Simulation summary

1. Si2GeP4 (Imma, #74): HISS cell volume (Z = 4) 484.5 Å³
2. BiSbNi2O6 (R3, #146): PBE+U cell volume (hexagonal axes) 368.7 Å³, number of formula units Z 3
3. EuNiGeH2 (P6_3/mmc, #194): r²SCAN cell volume 126.8 Å³, number of atoms in the cell 10
4. WO2 (P6_3/mmc, #194): r²SCAN+rVV10 cell volume 67.98 Å³, number of formula units Z 2
5. Pb3Zn2Te5 (I-4m2): r²SCAN+rVV10 cell volume 759.4 Å³, number of atoms in the cell 20
6. IrNiCu2 (Pmm2, #25): r²SCAN cell volume 48.20 Å³, number of formula units Z 1
7. NaHgP (P63/mmc): HSE cell volume 139.9 Å³, number of formula units Z 2
8. Mg2ZnSe2Te (I-4m2): HSE cell volume (12 atoms) 328.9 Å³